First-principles data

Calculations on CdCu₂SiS₄ [I-42m] with GW (G0W0 from r2SCAN) yield a quasiparticle renormalization factor Z at the VBM of 0.72 and a QP weight at the CBM of 0.80.

With GW (G0W0 from r2SCAN), we obtain for PtGeSe [Pca2₁] a quasiparticle renormalization factor Z at the VBM of 0.78 and a QP weight at the CBM of 0.78.

With GW (G0W0 from HSE06), we obtain for HgCu₂GeTeSe₃ [Cm] a quasiparticle renormalization factor Z at the VBM of 0.72 and a QP weight at the CBM of 0.75.

Calculations on GaMg₂CuSe₄ [I-42m] with GW (G0W0 from r2SCAN) yield a quasiparticle renormalization factor Z at the VBM of 0.70 and a QP weight at the CBM of 0.79.